crystal	symmetry	functional	remark	mixing energy relative to SnPb3STe3 and SnPb3SSe3 in the Pmm2 structure [meV atom⁻¹]
SnPb3STe2Se	Pm	hybrid DFT (HSE06)	doubtful: it includes the strain energy of another functional's geometry	-0.145